Compound & Space group & Case & Method & Remark & Result \\
\hline
silicon(IV) selenide (SiSe$_{2}$) & P2$_{1}$/c, monoclinic & Br-on-Se substitution (Br$_{Se}$), Wyckoff 4e, x = 0.28, y = 0.03, z = 0.62 & HSE06 & - & E(1+/1-) - E$_{VBM}$ 2.03 eV; E$_{CBM}$ - E(1+/1-) 1.06 eV \\
ordered ZnGeAs$_{0.5}$P$_{1.5}$ & C2, monoclinic & Ge on the Zn site (Ge$_{Zn}$) & HSE06 & - & E(2+/1+) - E$_{VBM}$ 1.10 eV; E$_{CBM}$ - E(2+/1+) 0.69 eV; E(1+/0) - E$_{VBM}$ 1.22 eV; E$_{CBM}$ - E(1+/0) 0.57 eV; E(0/2-) - E$_{VBM}$ 1.76 eV; E$_{CBM}$ - E(0/2-) 0.03 eV \\
Zn3TeSe2 & Cc & Se on Zn's site, site 4a at 0.03 0.41 0.02 & HSE06 & - & E(1-/2-) - E$_{VBM}$ 1.61 eV; E$_{CBM}$ - E(1-/2-) 0.66 eV \\
Sr9Cu2Zn4O14 & C2/m & Cu on Zn's site, site 4i at 0.4 0 0.46 & HSE06 & further charges may be stable & E(0/1-) - E$_{VBM}$ 2.21 eV; E$_{CBM}$ - E(0/1-) 1.42 eV \\
olivine-type Mg$_{2}$SiS$_{4}$ & - & Li-on-Mg substitution (Li$_{Mg}$), crystallographic site 4c, frac. coords. [0.23, 0.25, 0.49] & DD-RSH-CAM & - & E(1+/1-) - E$_{VBM}$ 1.10 eV; E$_{CBM}$ - E(1+/1-) 3.69 eV \\
β-Li3PO4 & Pmn21 & O vacancy, site 2a at 0 0.82 0.83 & HSE06 & further charges may be stable & E(2+/1+) - E$_{VBM}$ 2.67 eV; E$_{CBM}$ - E(2+/1+) 5.35 eV; E(1+/0) - E$_{VBM}$ 2.68 eV; E$_{CBM}$ - E(1+/0) 5.33 eV \\
Rh2O3(II)-type indium sesquioxide & - & O-site vacancy (V$_{O}$), crystallographic site 4c, frac. coords. [0, 0.96, 0.25] & DD-RSH-CAM & further charges may be stable & E(2+/1+) - E$_{VBM}$ 3.31 eV; E$_{CBM}$ - E(2+/1+) 0.06 eV; E(1+/0) - E$_{VBM}$ 3.35 eV; E$_{CBM}$ - E(1+/0) 0.01 eV \\
alpha-trisilicon tetranitride & - & As-on-Si substitution (As$_{Si}$), crystallographic site 6c, frac. coords. [0.08, 0.51, 0] & r2SCAN with HSE06 band edges & further charges may be stable & E(1+/1-) - E$_{VBM}$ 3.40 eV; E$_{CBM}$ - E(1+/1-) 2.73 eV; E(1-/3-) - E$_{VBM}$ 5.21 eV; E$_{CBM}$ - E(1-/3-) 0.93 eV \\
Cs2RbInP2 & Ibam & Rb vacancy & r2SCAN+rVV10 with HSE06 band edges & - & E(0/1-) - E$_{VBM}$ 0.51 eV; E$_{CBM}$ - E(0/1-) 1.05 eV \\
SrCaSe2 & P4/nmm & interstitial Ca & r2SCAN+rVV10 with HSE06 band edges & further charges may be stable & E(2+/1+) - E$_{VBM}$ 2.93 eV; E$_{CBM}$ - E(2+/1+) 0.06 eV \\
calcium ferrite-type magnesium aluminum oxide & Pnma, orthorhombic & Al-site vacancy (V$_{Al}$), crystallographic site 4c, frac. coords. [0.06, 0.25, 0.38] & r2SCAN with HSE06 band edges & further charges may be stable & E(2-/3-) - E$_{VBM}$ 2.94 eV; E$_{CBM}$ - E(2-/3-) 4.19 eV \\
3R-AgScO$_{2}$ & - & N-on-O substitution (N$_{O}$) & HSE06 & - & E(1+/0) - E$_{VBM}$ 0.43 eV; E$_{CBM}$ - E(1+/0) 3.08 eV; E(0/1-) - E$_{VBM}$ 1.14 eV; E$_{CBM}$ - E(0/1-) 2.37 eV \\